{"compound": "Sr2Au4Zn3Al", "space_group": "P-4m2", "method": "r2SCAN", "interband imaginary permittivity ε″ at 0.5 eV": 106, "interband imaginary permittivity ε″ at 0.75 eV": 62, "interband imaginary permittivity ε″ at 1 eV": 40, "interband imaginary permittivity ε″ at 1.25 eV": 29, "interband imaginary permittivity ε″ at 1.5 eV": 23, "interband imaginary permittivity ε″ at 2 eV": 16}